- Li2ScBS4 (#82): BLYP calculated band gap 2.30 eV